First-principles data

Task: estimate the DFT (PBEsol) result for LaGaTeSe (Pmc21).
Answer: unit-cell volume (Z = 2) 206.2 Å³

Q: What does r2SCAN+rVV10 give for Cd₄CuNi₃Zn₄ (No. 6)?
A: The unit cell volume (Z = 1) is 172.2 Å³.

Q: What does r2SCAN+rVV10 give for Cs2O (Pnnm)?
A: The unit cell volume (Z = 2) is 187.0 Å³.

Task: estimate the CHGNet 0.3.0 (machine-learned potential) result for scandium oxide (Sc₂O₃) (No. 33).
Answer: volume of the unit cell (Z = 8) 504.9 Å³

Task: estimate the PET-OMat-S (machine-learned potential) result for FeSiSm (No. 129).
Answer: unit cell volume 111.6 Å³ and number of atoms in the cell 6

Q: What does DFT (PBEsol) give for rock-salt yttrium arsenide?
A: The unit cell volume is 189.8 Å³ and the number of atoms in the cell is 8.

Task: estimate the r2SCAN+rVV10 result for AsCrS (No. 31).
Answer: unit cell volume 106.1 Å³ and number of atoms in the cell 6

Task: estimate the DFT (PBEsol) result for HgSe (P63mc).
Answer: conventional cell volume 348.2 Å³ and number of atoms in the cell 12

Q: What does DFT (PBEsol) give for MgSnZn (No. 216)?
A: The cell volume V (12 atoms) is 257.2 Å³.

Q: What does MACE-MPA-0 (machine-learned potential) give for AuCl₆InTl₂ (No. 164)?
A: The cell volume V is 319.6 Å³ and the number of atoms in the cell is 10.

Q: What does HISS give for zinc-blende ZnS (F-43m)?
A: The volume of the conventional unit cell (Z = 4) is 156.6 Å³.

Task: estimate the rev-vdW-DF2 result for CdMg₂O₄Sn (No. 6).
Answer: unit cell volume 103.4 Å³, number of formula units Z 1 and volume per atom 12.93 Å³

Q: What does DFT (r2SCAN) give for Ba₂In₇ (No. 164)?
A: The cell volume V is 270.0 Å³, the number of formula units Z is 1 and the volume per atom is 30.00 Å³.

Q: What does DFT (PBEsol) give for B₆HfV₂ (No. 191)?
A: The volume of the unit cell (Z = 1) is 75.75 Å³ and the volume per atom is 8.416 Å³.

Task: estimate the hybrid DFT (HSE06) result for HfTe4 (P4/mcc).
Answer: unit cell volume 317.6 Å³ and number of formula units Z 2

Q: What does DFT (r2SCAN) give for Ag3SeF2 (Immm)?
A: The unit-cell volume (Z = 2) is 201.1 Å³ and the volume per atom is 16.76 Å³.